Task: estimate the r²SCAN+rVV10 result for A-site-ordered perovskite YCu3Cr4O12.
Answer: volume 9.4 Å³ per atom

Task: estimate the PET-MAD-S 1.6 (machine-learned potential) result for RbLi2BiBr3Cl3 (P1) (-0.5% biaxial strain in the (100) plane).
Answer: volume 32.0 Å³ per atom

Q: What does r²SCAN give for Fe3Al5 (P4/mmm)?
A: The volume is 12.5 Å³ per atom.

Q: What does r²SCAN give for Eu3WO6Cl3 (P6_3/m)?
A: The volume is 14.9 Å³ per atom.

Task: estimate the r²SCAN+U result for V3Si2O8 (C2).
Answer: volume 10.1 Å³ per atom

Q: What does r²SCAN give for Zn2Ge2AsP3 (C2)?
A: The volume is 20.5 Å³ per atom.

Task: estimate the r²SCAN result for Y8Pd24Al (Pm-3m).
Answer: volume 17.2 Å³ per atom

Task: estimate the r²SCAN result for KNaBa4Ir2O12 (P-1).
Answer: volume 15.2 Å³ per atom

Task: estimate the PET-OMAD-S (machine-learned potential) result for Cd4ZnHgS3Te3 (Cm).
Answer: volume 28.1 Å³ per atom

Q: What does r²SCAN give for MgCuBi (P6_3mc)?
A: The volume is 21.4 Å³ per atom.

Q: What does PBEsol give for Ta2Mn3Al (Cmmm) (-2.4% biaxial strain in the (001) plane)?
A: The volume is 13.0 Å³ per atom.

Task: estimate the SOGGA11 result for Ti3Ir2AuGa2Al (Amm2).
Answer: volume 15.9 Å³ per atom